First-principles data

Pb3ZnSTe3 (R3m, rhombohedral) by PET-OMAD-S (machine-learned potential) → unit cell volume (hexagonal axes, Z = 3) 684.5 Å³
rutile GeO2 (P42/mnm) by CHGNet 0.3.0 (machine-learned potential) → cell volume (6 atoms) 58.44 Å³, volume per atom 9.740 Å³
Fe9C (P63mc, hexagonal) by r²SCAN → cell volume 227.8 Å³, number of atoms in the cell 20
CuCoO3 (R32, rhombohedral) by r2SCAN+U → cell volume V (hexagonal axes, 30 atoms) 270.0 Å³
LiCN (Pnma) by GGA-PBE → cell volume 219.6 Å³, number of formula units Z 4
calcium pyroarsenate (C2, monoclinic) by r²SCAN → unit cell volume 316.6 Å³, number of atoms in the cell 22
W3PN2 (R32, rhombohedral) by GGA-PBEsol → volume of the unit cell (hexagonal axes, 18 atoms) 211.5 Å³, volume per atom 11.75 Å³
La3AuSb2Te3 (Pmmn) by r²SCAN → unit cell volume (Z = 2) 552.2 Å³
NiMn7O16 (P2/m, monoclinic) by r²SCAN → unit cell volume (24 atoms) 218.2 Å³
Sc3BTl (Pm-3m) by MS2 → unit cell volume (5 atoms) 102.5 Å³
Cd5STe3Se (P1, triclinic) by Stillinger-Weber (force field) → cell volume 306.7 Å³, number of atoms in the cell 10
ScSb2S4Br (C2/m, monoclinic) by r²SCAN → unit cell volume 396.6 Å³, number of formula units Z 2
In5AlSb6 (P3m1) by PET-OMAD-S (machine-learned potential) → unit cell volume (12 atoms) 403.9 Å³
Tl2HgSiTe4 (I-42m, tetragonal) by PET-OMat-S (machine-learned potential) → cell volume 535.0 Å³, number of formula units Z 2, volume per atom 33.44 Å³
Ti3Pb (Pm-3m, cubic) by r2SCAN+rVV10 → volume of the conventional unit cell 73.51 Å³, number of formula units Z 1
Mo3Hf2Ta3C8 (P2/m, monoclinic) by GGA-PBEsol → conventional cell volume 174.3 Å³, number of formula units Z 1
Cs2CaCe2S6 (C2/m, monoclinic) by r2SCAN+rVV10 → unit cell volume (Z = 2) 706.9 Å³
V5Fe (P4/mmm, tetragonal) by HSE12s → unit cell volume (Z = 1) 74.17 Å³
CdAl2SeS3 (Pc, monoclinic) by r²SCAN → unit cell volume 332.8 Å³, number of formula units Z 2
MgZn2O3 (P63mc, hexagonal) by rigid-ion Morse (force field) → unit cell volume 141.3 Å³, number of atoms in the cell 12
CsVI3 (P63/mmc) by GGA-PBEsol (remark: not the ground state) → volume of the conventional unit cell 374.5 Å³, number of formula units Z 2
Al3Ga4As7 (R3m) by GFN1-xTB (tight binding) → unit cell volume (hexagonal axes, 42 atoms) 965.7 Å³, volume per atom 22.99 Å³
Ni5Al4Si6 (I4/mmm, tetragonal) by r²SCAN → conventional cell volume (30 atoms) 408.0 Å³
Cu4As (I4/m, tetragonal) by GGA-PBEsol → cell volume V 123.1 Å³, number of formula units Z 2